{"formula": "CoPa2S6", "sg": "P2_1/c, monoclinic", "xc": "r²SCAN", "mean Bader charge (Co) [e]": 0.75, "mean Bader charge (Pa) [e]": 2.33, "mean Bader charge (S) [e]": -0.90}
{"formula": "C10H8CdN2O4S", "sg": "P-42_1m, tetragonal", "case": "electrons as charge carriers", "xc": "r²SCAN+SOC", "remark": "The electrons are so heavy that they may hop rather than move in bands, which the calculation assumes", "Seebeck coefficient at 600 K (doping 1e+18 per cm³) [μV/K]": -752, "Seebeck coefficient at 600 K (doping 1e+19 per cm³) [μV/K]": -554, "Seebeck coefficient at 600 K (doping 1e+20 per cm³) [μV/K]": -354, "Seebeck coefficient at 600 K (doping 1e+21 per cm³) [μV/K]": -147}
{"formula": "β-Al1.25In0.5Ga0.25O3/β-Al0.25In0.25Ga1.5O3 heterostructure, (010) orientation, at the in-plane lattice constant of β-Al1.25In0.5Ga0.25O3", "xc": "a dielectric-dependent hybrid+SOC", "electron barrier from the first layer into the second [eV]": -0.413, "calculated first layer's gap [eV]": 5.591, "calculated second layer's gap [eV]": 4.979}
{"formula": "C7H6K3N3O4PbS3", "sg": "P2_1/m, monoclinic", "xc": "r²SCAN+rVV10", "mean electron effective mass [electron masses]": 1.50}